Computed values

According to r2SCAN+rVV10, the (100) surface plane of Ba2YInTe5 (space group Cmc21, #36) (top layer Ba2YInTe5, then Ba2YInTe5) has an energy of filled surface states above the top of the valence band of 0.12 eV and a mean in-plane tensile surface stress of 0.1 N/m.

According to r2SCAN, the (010) surface plane of Ba3In2(PO4)4 (space group P21/c, #14) (top layer 2 O, then O) has an energy of filled surface states above the top of the valence band of 0.58 eV, an unoccupied surface-state depth (E_c − E_ss) of 0.69 eV and a mean in-plane tensile surface stress of 0.2 N/m.

According to r2SCAN+U, the (10-10) surface plane of MgZnMnF6 (space group P-31c, #163) (top layer ZnF2 (out of MgZnF4), then MgF2 (out of MgZnF4) and Mn2F4) has an energy of filled surface states above the top of the valence band of 0.12 eV, an unoccupied surface-state depth (E_c − E_ss) of 0.20 eV and a mean in-plane tensile surface stress of -0.1 N/m.

At the r2SCAN+U level, the (01-1) surface plane of Ba3Mo2O2(PO4)4 (space group P-1, #2) (top layer O (out of BaO2P), then O, BaOP (out of BaO2P) and 2 O) shows an energy of filled surface states above the top of the valence band of 0.44 eV and a mean in-plane tensile surface stress of 0.6 N/m.

According to r2SCAN+U, the (001) surface plane of BaMn(PO4)F2 (space group P21/c, #14) (top layer O, then O (out of BaPO), F, BaP (out of BaPO) and O) has an energy of filled surface states above the top of the valence band of 0.49 eV, an unoccupied surface-state depth (E_c − E_ss) of 0.15 eV and a mean in-plane tensile surface stress of 1.5 N/m.

According to r2SCAN, the (001) surface plane of Cs3(HSeO4)(SeO4) (space group P21/m, #11) (top layer O, then Cs) has an energy of filled surface states above the top of the valence band of 0.17 eV and a mean in-plane tensile surface stress of 0.3 N/m.